First-principles data

Within r2SCAN, FeAs (iron arsenide) in P63/mmc, #194 is found to have a number of electrons in occupied 3d states per Fe atom of 6.7, a centroid of the occupied Fe 3d PDOS (E_F = 0) of -2.90 eV, a number of electrons in occupied 4s states per As atom of 1.7, a centroid of the occupied As 4s PDOS (E_F = 0) of -11.78 eV, a number of electrons in occupied 4p states per As atom of 3.7 and a centroid of the occupied As 4p PDOS (E_F = 0) of -4.13 eV.
Within r2SCAN+rVV10, the 119Sn Mössbauer parameters of Ba1 Hg1 S4 Sn1 in Pnn2, #34 is found to have an isomer shift (IS) at the Sn site relative to CaSnO3 or SnO2 of 1.33 mm/s, a QS(Sn) of 0.88 mm/s, a tin electric field gradient (V_zz) of -10.1 ×10²¹ V/m² and a quadrupole asymmetry parameter for tin of 0.60.
Ca1 Nb2 O8 Pa1 in I-4, #82 was studied in r2SCAN, where its Pa-projected spin moment magnitude from a calculation with spin-orbit coupling equals 0.69 Bohr magnetons.
Within r2SCAN+rVV10, CdAs2 (cadmium diarsenide) in I4122, #98 is found to have a band gap pressure coefficient of 6.4 meV/GPa, a calculated dE_g/d ln V of -0.30 eV, a calculated volume deformation potential of the minimum direct band gap of -0.57 eV and a B of 46.6 GPa.
Hf5 Sb2 Sn1 Zn1 in Cmcm, #63 was studied in r2SCAN, where its shear modulus equals 76 GPa and its Young's modulus equals 191 GPa.
Cmcm V2B3(010) on Cmce Ta3I7(001) was studied in r2SCAN+rVV10, where its minimum interfacial distance equals 2.65 Å and its interfacial dipole energy equals -0.58 eV.
Br1 Pd1 Sr2 in P21/m, #11 was studied in HSE06, where its calculated energy band gap equals 0.00 eV.
Within r2SCAN, Al2 Pd1 Yb1 in Cmcm, #63 is found to have a N(E_F) of 0.82 per eV per atom.
Within r2SCAN, Fe1 Mn2 Pt9 in P4/mmm, #123 is found to have a density of states at the Fermi level with spin-orbit coupling of 0.67 per eV per atom and an E_coh with spin-orbit coupling of 5.21 eV atom⁻¹.
Bi3 Te4 in R-3m, #166 was studied in vdW-DF-cx, where its magnetic moment per atom equals 0.00 μ_B/atom.
Within HSE06, SrCuSbOSe2 in P21/m is found to have a high-frequency dielectric constant of 8.59, a refr. index of 2.93, an optical birefringence of 0.953, a normal-incidence reflectivity from ε_∞ of 0.241 and an electronic part of the polarisability (α_el) of 21.8 Å³ per formula unit.
Within r2SCAN, Ag4 Sr1 in I4/mmm, #139 (biaxially strained by -1.6% in the (100) plane) is found to have an average volume per atom of 23.2 Å³/atom.
Gd1 La1 O4 Rb2 in P-3m1, #164 was studied in r2SCAN, where its Curie–Weiss θ equals -21 K.
Within r2SCAN, the (100) surface of ZrCrMn in Pm is found to have a surface energy σ of 1.90 J/m^2.
Co1 Cu7 in P2/m, #10 was studied in PBEsol+DMFT, where its max. long-lived d moment (PM state) equals 0.962 Bohr magnetons, its maximum instantaneous local moment of a d shell equals 1.591 Bohr magnetons and its quasiparticle mass enhancement equals 2.167.
Within r2SCAN, Au3 Ca1 La2 in P4/mmm, #123 is found to have a 450 nm reflectance of 37 %, a 550 nm reflectance of 65 %, a 633 nm reflectance of 63 % and a 650 nm reflectance of 62 %.